Computed values

crystal	space group	theory	remark	mixing energy relative to KTaO3 and CsTaO3 in the Pm-3m structure [meV per atom]
CsKTa2O6	Fm-3m, cubic	DFT-LDA	doubtful: the cell and its end members may not have kept one structure	14.59